With DFT-r2SCAN, we obtain for CoZn5 in Cmmm a states at the Fermi level per eV per atom of its element (Co 3d) of 0.64 and a states at the Fermi level per eV per atom of its element (Zn 3d) of 0.006. With DFT-r2SCAN, we obtain for Sc$_{3}$Hf$_{2}$NbN$_{6}$ in C2/m a states at the Fermi level per eV per atom of its element (Sc 3d) of 0.25, a states at the Fermi level per eV per atom of its element (Hf 5d) of 0.29, a states at the Fermi level per eV per atom of its element (Nb 4d) of 1.65 and a states at the Fermi level per eV per atom of its element (N 2p) of 0.12. Calculations on La2Rh3 in Cmce with DFT-r2SCAN yield a states at the Fermi level per eV per atom of its element (La 5d) of 0.44, a states at the Fermi level per eV per atom of its element (La 4f) of 0.060 and a states at the Fermi level per eV per atom of its element (Rh 4d) of 1.00. Calculations on Rh4PdPt5 in P4/mmm with DFT-r2SCAN yield a states at the Fermi level per eV per atom of its element (Rh 4d) of 1.54, a states at the Fermi level per eV per atom of its element (Pd 4d) of 0.86 and a states at the Fermi level per eV per atom of its element (Pt 5d) of 1.03. Calculations on La$_{3}$Zn$_{2}$Ge$_{4}$ in C2/m with DFT-r2SCAN yield a states at the Fermi level per eV per atom of its element (La 5d) of 0.71, a states at the Fermi level per eV per atom of its element (La 4f) of 0.077, a states at the Fermi level per eV per atom of its element (Zn 3d) of 0.009, a states at the Fermi level per eV per atom of its element (Ge 4s) of 0.025 and a states at the Fermi level per eV per atom of its element (Ge 4p) of 0.11. With DFT-r2SCAN, we obtain for ordered YIn$_{0.5}$Al$_{0.5}$ in Amm2 a states at the Fermi level per eV per atom of its element (Y 4d) of 0.88, a states at the Fermi level per eV per atom of its element (In 5s) of 0.008, a states at the Fermi level per eV per atom of its element (In 5p) of 0.31 and a states at the Fermi level per eV per atom of its element (Al 3p) of 0.31. Calculations on CaIr$_{2}$Ge$_{4}$ in Pnma with DFT-r2SCAN yield a states at the Fermi level per eV per atom of its element (Ca 3d) of 0.17, a states at the Fermi level per eV per atom of its element (Ir 5d) of 0.28, a states at the Fermi level per eV per atom of its element (Ge 4s) of 0.045 and a states at the Fermi level per eV per atom of its element (Ge 4p) of 0.22. Calculations on La5Ir3Al2 in I213 with DFT-r2SCAN yield a states at the Fermi level per eV per atom of its element (La 5d) of 1.09, a states at the Fermi level per eV per atom of its element (La 4f) of 0.13, a states at the Fermi level per eV per atom of its element (Ir 5d) of 0.40 and a states at the Fermi level per eV per atom of its element (Al 3p) of 0.70. Calculations on Pd$_{2}$Pt$_{7}$CuSb$_{2}$ in Cmmm with DFT-r2SCAN yield a states at the Fermi level per eV per atom of its element (Pd 4d) of 0.33, a states at the Fermi level per eV per atom of its element (Pt 5d) of 0.79, a states at the Fermi level per eV per atom of its element (Cu 3d) of 0.21, a states at the Fermi level per eV per atom of its element (Sb 5s) of 0.081 and a states at the Fermi level per eV per atom of its element (Sb 5p) of 0.29. Calculations on PdPtAuZn in F$\bar{4}$3m with DFT-r2SCAN yield a states at the Fermi level per eV per atom of its element (Pd 4d) of 0.24, a states at the Fermi level per eV per atom of its element (Pt 5d) of 0.23, a states at the Fermi level per eV per atom of its element (Au 5d) of 0.097 and a states at the Fermi level per eV per atom of its element (Zn 3d) of 0.006. Calculations on Li2MnSbSe4 in P2/m with DFT-r2SCAN yield a states at the Fermi level per eV per atom of its element (Mn 3d) of 0.45, a states at the Fermi level per eV per atom of its element (Sb 5s) of 0.34, a states at the Fermi level per eV per atom of its element (Sb 5p) of 0.034 and a states at the Fermi level per eV per atom of its element (Se 4p) of 0.60. With DFT-r2SCAN, we obtain for ZrPdAgAl in F$\bar{4}$3m a states at the Fermi level per eV per atom of its element (Zr 4d) of 0.77, a states at the Fermi level per eV per atom of its element (Pd 4d) of 0.18, a states at the Fermi level per eV per atom of its element (Ag 4d) of 0.086 and a states at the Fermi level per eV per atom of its element (Al 3p) of 0.29. Calculations on Li$_{5}$Cu$_{4}$P$_{6}$ in Immm with DFT-r2SCAN yield a states at the Fermi level per eV per atom of its element (Cu 3d) of 0.15 and a states at the Fermi level per eV per atom of its element (P 3p) of 0.38. With DFT-r2SCAN, we obtain for Ba$_{3}$Sr$_{6}$In in P2$_{1}$/m a states at the Fermi level per eV per atom of its element (Ba 5d) of 0.59, a states at the Fermi level per eV per atom of its element (Sr 4d) of 0.41, a states at the Fermi level per eV per atom of its element (In 5s) of 0.028 and a states at the Fermi level per eV per atom of its element (In 5p) of 0.60. Calculations on MgPd$_{2}$Ga$_{2}$ in P4/mbm with DFT-r2SCAN yield a states at the Fermi level per eV per atom of its element (Pd 4d) of 0.12, a states at the Fermi level per eV per atom of its element (Ga 4s) of 0.042 and a states at the Fermi level per eV per atom of its element (Ga 4p) of 0.26. With DFT-r2SCAN, we obtain for ScZrPt$_{4}$Si$_{2}$ in Amm2 a states at the Fermi level per eV per atom of its element (Sc 3d) of 0.32, a states at the Fermi level per eV per atom of its element (Zr 4d) of 0.43, a states at the Fermi level per eV per atom of its element (Pt 5d) of 0.19 and a states at the Fermi level per eV per atom of its element (Si 3p) of 0.25. With DFT-r2SCAN, we obtain for Y$_{4}$AuZn$_{2}$Al in R$\bar{3}$m a states at the Fermi level per eV per atom of its element (Y 4d) of 0.81, a states at the Fermi level per eV per atom of its element (Au 5d) of 0.12, a states at the Fermi level per eV per atom of its element (Zn 3d) of 0.011 and a states at the Fermi level per eV per atom of its element (Al 3p) of 0.31. Calculations on MgNi$_{2}$Si in P6$_{3}$/mmc with DFT-r2SCAN yield a states at the Fermi level per eV per atom of its element (Ni 3d) of 0.54 and a states at the Fermi level per eV per atom of its element (Si 3p) of 0.50. Calculations on HfCo$_{6}$Ge$_{6}$ in P6/mmm with DFT-r2SCAN yield a states at the Fermi level per eV per atom of its element (Hf 5d) of 1.00, a states at the Fermi level per eV per atom of its element (Co 3d) of 0.65, a states at the Fermi level per eV per atom of its element (Ge 4s) of 0.035 and a states at the Fermi level per eV per atom of its element (Ge 4p) of 0.19. With r2SCAN+rVV10, we obtain for Ca$_{2}$ZnSb$_{2}$ in Ibam a states at the Fermi level per eV per atom of its element (Ca 3d) of 0.021, a states at the Fermi level per eV per atom of its element (Zn 3d) of 0.002, a states at the Fermi level per eV per atom of its element (Sb 5s) of 0.00 and a states at the Fermi level per eV per atom of its element (Sb 5p) of 0.073. With DFT-r2SCAN, we obtain for LaRhAs in I4$_{1}$md a states at the Fermi level per eV per atom of its element (La 5d) of 0.37, a states at the Fermi level per eV per atom of its element (La 4f) of 0.071, a states at the Fermi level per eV per atom of its element (Rh 4d) of 0.55, a states at the Fermi level per eV per atom of its element (As 4s) of 0.017 and a states at the Fermi level per eV per atom of its element (As 4p) of 0.38. Calculations on Cu$_{5}$AlGe in P4/mmm with DFT-r2SCAN yield a states at the Fermi level per eV per atom of its element (Cu 3d) of 0.11, a states at the Fermi level per eV per atom of its element (Al 3p) of 0.48, a states at the Fermi level per eV per atom of its element (Ge 4s) of 0.057 and a states at the Fermi level per eV per atom of its element (Ge 4p) of 0.48. Calculations on Ti5In2Sb in I4/mmm with DFT-r2SCAN yield a states at the Fermi level per eV per atom of its element (Ti 3d) of 1.10, a states at the Fermi level per eV per atom of its element (In 5s) of 0.014, a states at the Fermi level per eV per atom of its element (In 5p) of 0.21, a states at the Fermi level per eV per atom of its element (Sb 5s) of 0.003 and a states at the Fermi level per eV per atom of its element (Sb 5p) of 0.074. With DFT-r2SCAN, we obtain for Tl$_{3}$ScCr$_{2}$Se$_{6}$ in C2/m a states at the Fermi level per eV per atom of its element (Tl 6s) of 0.009, a states at the Fermi level per eV per atom of its element (Tl 6p) of 0.034, a states at the Fermi level per eV per atom of its element (Sc 3d) of 0.008, a states at the Fermi level per eV per atom of its element (Cr 3d) of 0.070 and a states at the Fermi level per eV per atom of its element (Se 4p) of 0.026.